Calculated properties

Compound; Space group; Method; Result
Ba1 Ca1 O6 Os1; P312, #149; r2SCAN; "average volume of barium atoms by Bader partitioning 26.6 Å3; average volume of calcium atoms by Bader partitioning 11.8 Å3; average volume of osmium atoms by Bader partitioning 8.8 Å3; average volume of oxygen atoms by Bader partitioning 16.6 Å3"
hexagonal CsNiF3; P63/mmc; r2SCAN+U; "average volume of cesium atoms by Bader partitioning 34.5 Å3; average volume of nickel atoms by Bader partitioning 8.7 Å3; average volume of fluorine atoms by Bader partitioning 14.9 Å3"
GaIrSe3; Pnma; r2SCAN; "average volume of gallium atoms by Bader partitioning 15.4 Å3; average volume of iridium atoms by Bader partitioning 17.9 Å3; average volume of selenium atoms by Bader partitioning 28.7 Å3"
Ni4 Zn9 Zr11; Cmmm, #65; r2SCAN; "average volume of zirconium atoms by Bader partitioning 15.9 Å3; average volume of nickel atoms by Bader partitioning 17.5 Å3; average volume of zinc atoms by Bader partitioning 19.4 Å3"
F2 Li1 O2 V1; P21/m, #11; r2SCAN; "average volume of lithium atoms by Bader partitioning 3.3 Å3; average volume of vanadium atoms by Bader partitioning 6.4 Å3; average volume of oxygen atoms by Bader partitioning 13.9 Å3; average volume of fluorine atoms by Bader partitioning 14.0 Å3"
Sc3TiRh4; P4/mmm; r2SCAN; "average volume of scandium atoms by Bader partitioning 10.1 Å3; average volume of titanium atoms by Bader partitioning 9.6 Å3; average volume of rhodium atoms by Bader partitioning 22.3 Å3"
B2 Mg1 Ni5; Immm, #71; r2SCAN; "average volume of magnesium atoms by Bader partitioning 5.7 Å3; average volume of nickel atoms by Bader partitioning 12.1 Å3; average volume of boron atoms by Bader partitioning 8.4 Å3"
Ca1 Ga3 Ge1 Ni1; I4mm, #107; r2SCAN; "average volume of calcium atoms by Bader partitioning 12.9 Å3; average volume of nickel atoms by Bader partitioning 15.6 Å3; average volume of gallium atoms by Bader partitioning 17.6 Å3; average volume of germanium atoms by Bader partitioning 23.6 Å3"
Bi1 Ge2 Rh5 Y2; P4/mbm, #127; r2SCAN; "average volume of yttrium atoms by Bader partitioning 14.5 Å3; average volume of rhodium atoms by Bader partitioning 19.6 Å3; average volume of germanium atoms by Bader partitioning 13.7 Å3; average volume of bismuth atoms by Bader partitioning 22.6 Å3"
Hf1 V8 Zr3; R3m, #160; r2SCAN; "average volume of hafnium atoms by Bader partitioning 17.2 Å3; average volume of zirconium atoms by Bader partitioning 16.6 Å3; average volume of vanadium atoms by Bader partitioning 17.1 Å3"
S2 Sb1 Se1 Sn4; P2/m, #10; r2SCAN+rVV10; "average volume of tin atoms by Bader partitioning 22.9 Å3; average volume of antimony atoms by Bader partitioning 32.0 Å3; average volume of selenium atoms by Bader partitioning 29.4 Å3; average volume of sulfur atoms by Bader partitioning 26.0 Å3"
In1 Rh1 Sn1; F-43m, #216; r2SCAN; "average volume of rhodium atoms by Bader partitioning 21.4 Å3; average volume of indium atoms by Bader partitioning 19.4 Å3; average volume of tin atoms by Bader partitioning 22.1 Å3"
K2PbVCl6; P-1; r2SCAN+U+rVV10; "average volume of potassium atoms by Bader partitioning 22.7 Å3; average volume of lead atoms by Bader partitioning 23.5 Å3; average volume of vanadium atoms by Bader partitioning 11.4 Å3; average volume of chlorine atoms by Bader partitioning 32.6 Å3"
Co2 N1 Zr6; P21/c, #14; r2SCAN; "average volume of zirconium atoms by Bader partitioning 17.5 Å3; average volume of cobalt atoms by Bader partitioning 22.5 Å3; average volume of nitrogen atoms by Bader partitioning 12.3 Å3"
Am2 B3 Na3 O9; Amm2, #38; r2SCAN; "average volume of sodium atoms by Bader partitioning 8.8 Å3; average volume of americium atoms by Bader partitioning 16.7 Å3; average volume of boron atoms by Bader partitioning 1.7 Å3; average volume of oxygen atoms by Bader partitioning 15.3 Å3"
F7 Re1 Tl2; C2/c, #15; r2SCAN; "average volume of thallium atoms by Bader partitioning 28.7 Å3; average volume of rhenium atoms by Bader partitioning 9.7 Å3; average volume of fluorine atoms by Bader partitioning 13.8 Å3"